Calculated properties

MACE-MPA-0 (machine-learned potential) gives tetragonal NiCoFe2 (I4/mmm) a conventional cell volume of 91.94 Å³ and a number of atoms in the cell of 8.
r²SCAN+rVV10 gives cubic Bi3Rh (Im-3) a unit cell volume of 902.4 Å³ and a number of formula units Z of 8.
HSE06 predicts that Cs2KOBr (P4/mmm) has a unit cell volume (5 atoms) of 179.7 Å³.
r²SCAN+U+rVV10 predicts that orthorhombic MnZnCl4 (Fdd2) has a volume of the conventional unit cell of 1018 Å³ and a number of formula units Z of 8.
r2SCAN gives GeSiO4 (Imm2) a cell volume V (24 atoms) of 450.0 Å³.
r2SCAN gives Mo2Ge (I4/mmm) a volume of the conventional unit cell of 90.60 Å³ and a number of atoms in the cell of 6.
r2SCAN gives tetragonal Al4PtGe (P4/mmm) a volume of the unit cell (6 atoms) of 106.8 Å³ and a volume per atom of 17.79 Å³.
LDA gives triclinic AlZnAgTe3 (P1) a unit cell volume (6 atoms) of 172.4 Å³ and a volume per atom of 28.74 Å³.
r²SCAN+U predicts that triclinic Zn2MnP2O8 (P-1) has a unit cell volume (Z = 1) of 148.5 Å³ and a volume per atom of 11.42 Å³.
HISS gives tetragonal NbTa2C2Si (I4mm) a volume of the unit cell (Z = 2) of 165.8 Å³.
r²SCAN+rVV10 gives orthorhombic Mo5CrV4 (Amm2) a unit cell volume of 281.3 Å³ and a number of atoms in the cell of 20.
PBE gives rhombohedral V2Ti6C5 (R-3m) a unit cell volume (hexagonal axes) of 468.4 Å³, a number of formula units Z of 3 and a volume per atom of 12.01 Å³.
WC predicts that hexagonal WAs (P63mc) has a volume of the conventional unit cell of 68.06 Å³ and a number of formula units Z of 2.
MACE-MPA-0 (machine-learned potential) predicts that orthorhombic Cd3CTe (Pmmm) (remark: doubtful: it relaxed to a cell whose proportions differ from the given one's by over 8%) has a volume of the conventional unit cell of 115.5 Å³ and a number of formula units Z of 1.
r²SCAN+rVV10 gives monoclinic Nb3P4 (Cm) a cell volume of 445.2 Å³ and a number of formula units Z of 4.
PBEsol gives Ga4As3N (Pm-3m) a volume of the unit cell (Z = 1) of 133.6 Å³.
r2SCAN gives cubic SnRhNiTi (F-43m) a cell volume of 238.9 Å³ and a number of formula units Z of 4.
r²SCAN+D4 predicts that monoclinic Ti2Sb3S4 (P21/m) has a cell volume of 842.4 Å³, a number of atoms in the cell of 36 and a volume per atom of 23.40 Å³.
rSCAN predicts that orthorhombic MoBiN3 (Ama2) has a conventional cell volume of 310.3 Å³ and a number of atoms in the cell of 20.
MS0 predicts that tetragonal ZnRhSr2N (P4/mmm) has a cell volume V (Z = 1) of 111.7 Å³.
rVV10 predicts that triclinic Ni2Br3Cl (P1) has a unit cell volume of 140.3 Å³, a number of formula units Z of 1 and a volume per atom of 23.38 Å³.
r2SCAN gives trigonal CuZnPt7 (P312) a unit cell volume of 132.4 Å³ and a number of formula units Z of 1.
PBEsol predicts that hexagonal Sn3CuAg2 (P63/mmc) has a unit cell volume (12 atoms) of 252.3 Å³.
SevenNet-l3i5 (machine-learned potential) gives monoclinic HgPdTl2Br6 (C2/m) a unit cell volume (Z = 2) of 746.1 Å³.
MACE-MPA-0 (machine-learned potential) predicts that rhombohedral Hf5CO4 (R-3m) has a cell volume V (hexagonal axes) of 354.3 Å³, a number of atoms in the cell of 30 and a volume per atom of 11.81 Å³.
rev-vdW-DF2 predicts that triclinic SiAsS (P-1) has a conventional cell volume (Z = 2) of 137.2 Å³ and a volume per atom of 22.87 Å³.
PBEsol gives Sc8Se7S5 (C2) a unit-cell volume (40 atoms) of 881.4 Å³.
PBEsol gives trigonal In6N4PAs (P3m1) a conventional cell volume (Z = 1) of 224.4 Å³.
r2SCAN predicts that tetragonal Ni2MgY2 (P4/mbm) has a unit cell volume of 201.9 Å³, a number of formula units Z of 2 and a volume per atom of 20.19 Å³.
PBEsol gives orthorhombic Zn2Mg2SeTe3 (Fmm2) a unit cell volume (32 atoms) of 924.7 Å³ and a volume per atom of 28.90 Å³.
r2SCAN predicts that cubic SnInGd6 (Fm-3m) has a volume of the unit cell of 930.2 Å³, a number of formula units Z of 4 and a volume per atom of 29.07 Å³.
r²SCAN+D4 predicts that monoclinic zirconium nitride fluoride (P21/c) has a conventional cell volume (Z = 4) of 151.1 Å³.